First-principles data

## As1 P1 Sc1 Zr1 [No. 123]
r2SCAN results
remark: metallic, and in good metals electrons carry most of the heat
Pugh's ratio B/G: 1.56
longitudinal speed of sound: 6.47 km s⁻¹
transverse acoustic velocity: 3.80 km s⁻¹
average acoustic velocity: 4.21 km s⁻¹
Θ<sub>D</sub>: 466 K
minimum lattice thermal conductivity: 1.1 W/m-K

## C15 TaCo<sub>2</sub>
revPBE results
formation enthalpy: -0.20 eV per atom